According to r²SCAN, Tb4Si3O12 (space group I-43d) has a unit cell volume (Z = 4) of 994.1 Å³.